DFT results

Q: What does r2SCAN+rVV10 give for Ba8AgP5 (barium silver phosphide) (P2_1/m)?
A: The calculated E_gap is 0.68 eV.